Simulation summary

Formula	Symmetry	Functional	Colour CIELAB (L*)	Colour CIELAB (a*)	Colour CIELAB (b*)	Colour CIELAB (C*)
Ca3Ni2In5	P4/mbm	DFT (r2SCAN)	82	0.00	2	2
Mg6NiRh2	P4_2/mnm	DFT (r2SCAN)	77	0.00	4	4